Calculated properties

crystal  symmetry  functional  result
Mg$_3$Ag$_4$Ga$_4$  C2/m, #12  r²SCAN  resistivity times mean free path along worst axis 20.2 ×10⁻¹⁶ Ω m²
HfPtZn$_2$  Cmcm, #63  r²SCAN  resistivity times mean free path along worst axis 15.0 ×10⁻¹⁶ Ω m²
Mg$_2$Rh$_4$AlSi  P4/mmm, #123  r²SCAN  resistivity times mean free path along worst axis 20.6 ×10⁻¹⁶ Ω m²
Y$_2$PtAl$_6$  P$\bar{3}$m1, #164  r²SCAN  resistivity times mean free path along worst axis 17.3 ×10⁻¹⁶ Ω m²
PdCuZn$_2$  Pmmn, #59  r²SCAN  resistivity times mean free path along worst axis 10.7 ×10⁻¹⁶ Ω m²
NiFeIrO$_6$  P$\bar{3}$1c, #163  r²SCAN+U  resistivity times mean free path along worst axis 34.0 ×10⁻¹⁶ Ω m²; spin polarisation of current 67 %
BaCo$_2$Al$_3$  Cmcm, #63  r²SCAN  resistivity times mean free path along worst axis 35.8 ×10⁻¹⁶ Ω m²
Hf$_2$Al$_3$  P4/m, #83  r²SCAN  resistivity times mean free path along worst axis 17.8 ×10⁻¹⁶ Ω m²
La$_2$Ir$_4$GaSn$_3$  P$\bar{4}$m2, #115  r²SCAN  resistivity times mean free path along worst axis 29.1 ×10⁻¹⁶ Ω m²
BaCuRuO$_5$  C2/c, #15  r²SCAN+U  resistivity times mean free path along worst axis 205 ×10⁻¹⁶ Ω m²
Cr$_3$N  C222$_1$, #20  r²SCAN  resistivity times mean free path along worst axis 87.0 ×10⁻¹⁶ Ω m²
Ni$_2$Cu$_3$Ga  Cmcm, #63  r²SCAN  resistivity times mean free path along worst axis 11.2 ×10⁻¹⁶ Ω m²
Sr$_3$Pd$_4$Si$_2$  C2/m, #12  r²SCAN  resistivity times mean free path along worst axis 65.0 ×10⁻¹⁶ Ω m²
MnFeAl$_2$  Cmmm, #65  r²SCAN  resistivity times mean free path along worst axis 23.1 ×10⁻¹⁶ Ω m²
SrPtAl11  C2/m  r²SCAN  resistivity times mean free path along worst axis 17.2 ×10⁻¹⁶ Ω m²
Au$_{10}$Al$_2$Bi  Fmmm, #69  r²SCAN  resistivity times mean free path along worst axis 20.2 ×10⁻¹⁶ Ω m²